Computed values

- trigonal Cr$_2$MgBaO$_8$ [#164]: r²SCAN mean Bader charge (Ba) 1.70 e, mean Bader charge (Mg) 1.78 e, mean Bader charge (Cr) 2.21 e, mean Bader charge (O) -0.99 e
- orthorhombic CuLaP$_2$ [#42]: r²SCAN mean Bader charge (La) 1.62 e, mean Bader charge (Cu) 0.20 e, mean Bader charge (P) -0.91 e
- tetragonal Cu$_2$Pt$_9$Ta [#123]: r²SCAN mean Bader charge (Ta) 1.89 e, mean Bader charge (Pt) -0.32 e, mean Bader charge (Cu) 0.47 e
- Fr2LiMnH6 [P-3m1]: r²SCAN mean Bader charge (Fr) 0.81 e, mean Bader charge (Li) 0.87 e, mean Bader charge (Mn) 0.92 e, mean Bader charge (H) -0.57 e
- orthorhombic ZnYCsSe$_3$ [#63]: r2SCAN+rVV10 mean Bader charge (Cs) 0.81 e, mean Bader charge (Y) 1.97 e, mean Bader charge (Zn) 0.73 e, mean Bader charge (Se) -1.17 e
- La3Ag3Al [C2/m]: r²SCAN mean Bader charge (La) 1.28 e, mean Bader charge (Ag) -1.35 e, mean Bader charge (Al) 0.23 e
- tetragonal Sn$_2$CuPd$_9$ [#123]: r²SCAN mean Bader charge (Pd) -0.23 e, mean Bader charge (Cu) 0.30 e, mean Bader charge (Sn) 0.89 e
- Sc8Fe2Pd [C2/m]: r²SCAN mean Bader charge (Sc) 1.13 e, mean Bader charge (Fe) -3.07 e, mean Bader charge (Pd) -2.92 e
- C20H22Mo2N2O8 [P-1]: r2SCAN+rVV10 mean Bader charge (N) -1.33 e, mean Bader charge (H) 0.07 e, mean Bader charge (Mo) 1.49 e, mean Bader charge (C) 0.41 e, mean Bader charge (O) -1.24 e
- tetragonal SnCu$_2$SiAs$_4$ [#82]: r²SCAN mean Bader charge (Cu) 0.23 e, mean Bader charge (Sn) 0.76 e, mean Bader charge (Si) 1.12 e, mean Bader charge (As) -0.59 e
- monoclinic In$_2$Ir$_5$B$_4$ [#8]: r²SCAN mean Bader charge (Ir) -0.57 e, mean Bader charge (In) 1.02 e, mean Bader charge (B) 0.20 e
- YbAgSe2 [P212121]: r2SCAN+rVV10 mean Bader charge (Ag) 0.34 e, mean Bader charge (Yb) 1.73 e, mean Bader charge (Se) -1.03 e
- MgZnSn [P63mc]: r²SCAN mean Bader charge (Mg) 1.55 e, mean Bader charge (Zn) -0.51 e, mean Bader charge (Sn) -1.04 e
- cubic Fe$_4$HfMg [#216]: r²SCAN mean Bader charge (Mg) 1.56 e, mean Bader charge (Hf) 1.25 e, mean Bader charge (Fe) -0.70 e
- SrLaMg [I4mm]: r²SCAN mean Bader charge (Sr) 0.99 e, mean Bader charge (La) 0.02 e, mean Bader charge (Mg) -1.01 e
- hexagonal AlZnCe$_3$S$_7$ [#173]: r²SCAN mean Bader charge (Ce) 1.94 e, mean Bader charge (Zn) 0.78 e, mean Bader charge (Al) 2.35 e, mean Bader charge (S) -1.28 e